DFT results

formula	symmetry	system	method	result
chalcostibite CuSbS2	Pnma	under biaxial strain of -1.2% in the (100) plane	r²SCAN	maximum first-shell S–neighbour separation r_max 2.447 Å; strain component in the direction normal to (100) 0.548 %
alpha-CdSO4	Pmn21	at 8 GPa	r²SCAN	maximum first-shell S–neighbour separation r_max 1.471 Å; volume change -8.178 %